Computed values

At the r²SCAN level, triclinic Zr$_{15}$GeO$_{32}$ in P1 shows a density of 5.76 g/cm³, an energy above competing phases of 26 meV/atom and a cohesive energy of 7.35 eV/atom.
According to r²SCAN, tetragonal potassium tetraperoxoniobate (K$_{3}$Nb(O$_{2}$)$_{4}$) in I$\bar{4}$2m has a density of 3.12 g/cm³, an energy above competing phases of 96 meV/atom and a cohesive energy of 4.18 eV/atom.
According to r²SCAN, Ba3ZrNb4O15 in P4bm has a density of 5.67 g/cm³.
At the r²SCAN+U level, monoclinic titanium vanadium oxide (TiVO$_{4}$) in P2/c shows a density of 4.49 g/cm³ and an energy above competing phases of 30 meV/atom.
According to r²SCAN+rVV10, a disordered solid solution of Mg$_{x}$Mn$_{1-x}$Se (x = 0.5) in P6$_{3}$mc has a density of 3.87 g/cm³ and a volume above Vegard's law of 0.4 %.
According to r²SCAN, cubic scandium zirconium nitride (ScZr$_{3}$N$_{4}$) in Pm$\bar{3}$m has a density of 6.55 g/cm³, an energy above competing phases of 5 meV/atom, a cohesive energy of 7.06 eV/atom and a states at Fermi level of 0.28 per eV per atom.
According to HSEsol, tetragonal iron indium oxide (FeIn$_{31}$O$_{32}$) in I4mm has a density of 6.10 g/cm³ and an energy above competing phases of 22 meV/atom.
At the r²SCAN+rVV10 level, non-crystalline Ta$_{2}$O$_{5}$-BaO (29.1 mol% BaO, balance Ta$_{2}$O$_{5}$) (remark: a learned potential made the glass) shows a density of 7.085 g/cm³, a Young's modulus of 72.304 GPa, a mean coordination of the cations of 6.048, a mean bond length of 2.156 Å and a formation energy of -3.105 eV/atom.
According to r²SCAN, Rh3Si4 in Pnma has a density of 7.04 g/cm³, an energy above competing phases of -3 meV/atom, a cohesive energy of 5.74 eV/atom and a states at Fermi level of 0.12 per eV per atom. Experiment gives Rh3Si4 (Pnma) a density of 7.075 g/cm³ (orthorhombic, X-ray density).
According to r²SCAN, orthorhombic aluminum hafnium nitride (Al$_{2}$HfN$_{3}$) in Cmc2$_{1}$ has a density of 6.61 g/cm³, an energy above competing phases of 293 meV/atom, a cohesive energy of 6.09 eV/atom and a states at Fermi level of 0.22 per eV per atom.
According to r²SCAN+rVV10, non-crystalline SiO$_{2}$-MgO (32 mol% MgO, balance SiO$_{2}$) (remark: a learned potential made the glass) has a density of 2.529 g/cm³, a Young's modulus of 75.429 GPa, a mean coordination of the cations of 4.164, a mean bond length of 1.757 Å and a formation energy of -2.963 eV/atom.
At the r²SCAN+rVV10 level, orthorhombic ZnSi$_{2}$O$_{5}$ in Cmme shows a density of 2.87 g/cm³, an energy above competing phases of 49 meV/atom and a cohesive energy of 5.87 eV/atom.
At the r²SCAN level, orthorhombic MgIrIn$_{2}$ intermetallic in Cmcm shows a density of 9.15 g/cm³, an energy above competing phases of 17 meV/atom, a cohesive energy of 3.72 eV/atom and a states at Fermi level of 0.34 per eV per atom.
At the r²SCAN+U level, Mg2(CO3)F2 in C2/c shows a density of 3.09 g/cm³.
At the r²SCAN+rVV10 level, cubic gold selenide (Au$_{2}$Se) in Pn$\bar{3}$m shows a density of 9.40 g/cm³ and a cohesive energy of 3.30 eV/atom.
According to r²SCAN+rVV10, non-crystalline Te$_{59}$Ge$_{41}$ (remark: a learned potential made the glass) has a density of 5.52 g/cm³.